[DFT (PBE)] Lu3O4I (R-3m): magnetic moment = 0.00 μB per formula unit
[DFT (r2SCAN)] half-Heusler TbNiBi (remark: other calculations of this phase find no net moment): total spin moment per formula unit = 6.0 μB
[DFT (r2SCAN)] silver niobium oxide AgNbO4 (#2) (remark: the magnetic order is undecided): net magnetic moment = 0.00 μB/formula unit
[DFT (r2SCAN)] zirconium osmium phosphide ZrOsP (#189): magnetic moment = 0.00 μB per formula unit
[r2SCAN-L] intermetallic MnFe2Co (#139): net magnetic moment = 5.09 μB/formula unit
[DFT (r2SCAN)] intermetallic GdY2Cu3In3 (#38): magnetic moment = 0.00 μB per formula unit
[DFT (r2SCAN)] rubidium sodium tantalum oxide RbNaTa2O6 (#123): magnetic moment per formula unit = 0.00 μB
[HSE06+D3] rubidium lead oxide Rb2PbO3 (#36): net moment per formula unit = 0.00 μB
[DFT (r2SCAN)] intermetallic CaTaNbCo3 (#139) (remark: another spin order may be lower): magnetic moment per formula unit = 3.20 μB
[DFT (LDA)] C16 Zr2Ni (#140): total spin moment = 0.00 μB per formula unit
[r2SCAN+U] lanthanum cobalt rhenium oxide La5CoRe3O16 (#2): total spin moment = 1.0 μB per formula unit
[r2SCAN+rVV10] Li3La3Sb4 (I-43d): magnetic moment per formula unit = 0.00 μB
[r2SCAN+D4] tantalum nickel telluride TaNi5Te2 (#139): net moment = 0.00 μB per formula unit
[DFT (r2SCAN)] BaS4O13 (#15): magnetic moment = 0.00 μB per formula unit
[r2SCAN+U] GdCrSO6 (#163): net moment = 0.00 μB per formula unit
[DFT (r2SCAN)] manganese cobalt silicide Mn3CoSi4 (#146): magnetic moment per formula unit = 6.27 μB